Computed values

formula & symmetry & method & result \\
\hline
HfZrS$_6$ & #6 & r2SCAN+rVV10 & modulus of rigidity 27.2 GPa; modulus of elasticity in tension 67.6 GPa; Poisson coefficient 0.24; mass density 4.64 g cm⁻³; bulk modulus B 38.7 GPa; universal anisotropy 2.3 \\
SrPtP$_2$ & #10 & r2SCAN meta-GGA & nearest-neighbour spacing d(P–P) 2.25 Å; minimum platinum–phosphorus bond distance d$_{min}$ 2.39 Å; minimum strontium–phosphorus bond distance d$_{min}$ 3.02 Å \\
YCu$_2$Au$_4$Al & #166 & r2SCAN meta-GGA & atomic volume 17 Å3/atom \\
Ba$_2$SeS$_6$ & #2 & r2SCAN+rVV10 & hole effective mass along [001] 1.2 m_e; effective mass of holes at an angle of 14° to [110] 1.9 m_e; effective mass of holes at an angle of 13° to [1−10] 16 m_e \\